Sc3Ir4Zn in P4/mmm, (110) surface, ending in Sc3Ir4Zn over Sc3Ir4Zn
functional: r2SCAN meta-GGA
electron work function: 4.3 eV

(0 0 1) tetragonal Al3CuSb2Se2 surface in P-4m2
functional: r2SCAN meta-GGA
remark: may be polar
specific surface energy: 0.9 J/m2

PbZrO3 in Amm2
functional: G0W0 with spin-orbit coupling
calculated energy gap: 3.7 eV

monoclinic Ba6SSe2Te3 in C2/m, temperature: 300 K
functional: r²SCAN+rVV10
100 × F_cubic/F_harmonic at classical thermal displacements: 20
four-phonon percentage of the total scattering rate of heat-carrying phonons: 10
coherence contribution to lattice thermal conductivity in percent: 5

rhombohedral Li7NbO6 in R3
functional: r2SCAN meta-GGA
effective mass of electrons: 4.50 m_e

P21/m HfSe3(001) on Cmc21 Rb2S3(100)
functional: r²SCAN+rVV10
work of separation W_sep: 0.206 J/m2
minimum interfacial distance: 3.27 Å
interfacial dipole: -0.0704 eV

amorphous Si0.63Ca0.37O0.621N0.673
functional: r²SCAN+rVV10
remark: a learned potential made the glass; this method failed its lab check; its conductivities tend to be low
harmonic Allen-Feldman heat conductivity at 300 K: 0.924 W/mK
thermal diffusivity at 300 K: 0.448 mm²/s

cubic CoCu7 in Fm-3m
functional: r2SCAN meta-GGA
formation energy per atom: 0.1 eV atom⁻¹